| Crystal | Theory | Remark | Result |
|---|---|---|---|
| crystalline W₃NbC₄ on an amorphous HfO₂ substrate, interfacial oxygen 2 nm⁻² | r2SCAN | a learned potential made the glass; this method failed its lab check | effective work function (EWF) 4.821 eV |
| crystalline RuV on an amorphous Al₂O₃ substrate, interfacial oxygen 2 nm⁻² | r2SCAN | a learned potential made the glass; this method failed its lab check | effective work function (EWF) 4.414 eV |
| La₃Mo on an amorphous SiO₂ substrate | r2SCAN | a learned potential made the glass | effective work function (EWF) 3.196 eV; vacuum work function of the separated metal slab 2.659 eV |
| crystalline NbW on an amorphous Al₂O₃ substrate | r2SCAN | a learned potential made the glass; this method failed its lab check | effective work function (EWF) 3.999 eV |
| crystalline Zr₃WN₄ on an amorphous HfSiO₄ substrate, interfacial oxygen 2 nm⁻² | r2SCAN | a learned potential made the glass; this method failed its lab check | effective work function (EWF) 4.271 eV |
| MoSi3 on amorphous HfO2 | r2SCAN | a learned potential made the glass; this method failed a lab check: effective work function on HfO₂ | effective work function (EWF) 3.831 eV |
| FeZr on an amorphous HfO₂ substrate | r2SCAN | a learned potential made the glass; this method failed a lab check: effective work function on HfO₂ | effective work function (EWF) 3.557 eV |
| crystalline AgTa on an amorphous Al₂O₃ substrate, interfacial oxygen 7 nm⁻² | r2SCAN | a learned potential made the glass; this method failed its lab check | effective work function (EWF) 4.431 eV |